Computed values

Formula  Space group  Method  Remark  Result
Fe5CuSe6  No. 148  DFT-PBE  -  unit-cell volume (hexagonal axes) 575.5 Å³; number of atoms in the cell 36
Sn6AsP2Se6  No. 12  rev-vdW-DF2  -  unit-cell volume 745.9 Å³; number of atoms in the cell 30
CdMn5Al4As4Se6  No. 160  DFT (r2SCAN)  -  volume of the conventional unit cell (hexagonal axes) 1460 Å³; number of formula units Z 3; volume per atom 24.34 Å³
Na2InPuBr6  No. 146  r2SCAN+U  -  unit cell volume (hexagonal axes, 30 atoms) 1023 Å³
TmCoH3  No. 63  DFT (r2SCAN)  -  volume of the conventional unit cell 175.6 Å³; number of atoms in the cell 20
TaV3C  Pnma  DFT (r2SCAN)  -  conventional cell volume 242.4 Å³; number of formula units Z 4; volume per atom 12.12 Å³
Cs2GeF6  No. 225  DFT (r2SCAN)  -  volume of the conventional unit cell 718.6 Å³; number of atoms in the cell 36
Mg6IrCu5  No. 65  DFT (r2SCAN)  -  unit cell volume (24 atoms) 362.2 Å³
Ta2Ag  No. 2  EAM (force field)  doubtful: it relaxed to a cell whose proportions differ from the given one's by over 8%  cell volume V 109.7 Å³; number of atoms in the cell 6
Mn2CoPo3  No. 193  DFT (r2SCAN)  -  unit cell volume (Z = 2) 297.2 Å³
HfZrSn2O8  C222  SevenNet-l3i5+D3(BJ) (machine-learned potential)  -  unit cell volume 340.8 Å³; number of atoms in the cell 24
ordered Ba0.5Sr0.5TiO3  No. 225  CHGNet 0.3.0 (machine-learned potential)  -  unit cell volume (40 atoms) 508.1 Å³; volume per atom 12.70 Å³
Zr4NiRu  No. 97  MACE-MPA-0 (machine-learned potential)  -  cell volume (Z = 2) 232.7 Å³; volume per atom 19.40 Å³
willemite-II Si3N4  -  DFT (LDA)  -  unit cell volume 265.0 Å³; number of formula units Z 4
(NH4)2CrCl6  No. 225  r2SCAN+U+rVV10  -  unit cell volume (68 atoms) 901.7 Å³
CsYMgSe3  Cmcm  PET-OMAD-S (machine-learned potential)  -  unit-cell volume 731.2 Å³; number of atoms in the cell 24; volume per atom 30.47 Å³
KAg2PS4  I-42m  DFT (r2SCAN)  -  unit cell volume (16 atoms) 362.6 Å³
MgCu2-type CeAl2  -  MS2  -  volume of the conventional unit cell (Z = 8) 500.2 Å³
Ca2LaN2  R-3m  DFT-PBEsol  -  volume of the conventional unit cell (hexagonal axes, 15 atoms) 324.2 Å³
chalcopyrite CuAlSe2  I-42d  PET-OMat-S (machine-learned potential)  -  unit cell volume 354.6 Å³; number of formula units Z 4
α-Sn  -  WC  -  unit-cell volume 277.9 Å³; number of atoms in the cell 8
Mn6Sn2C3  No. 84  DFT (r2SCAN)  -  conventional cell volume 287.5 Å³; number of formula units Z 2
HfRuI6  No. 162  DFT (LDA)  -  unit cell volume (Z = 1) 263.5 Å³
C11H9O10  No. 146  DFT (r2SCAN)  -  volume of the unit cell (hexagonal axes, 180 atoms) 2162 Å³; volume per atom 12.01 Å³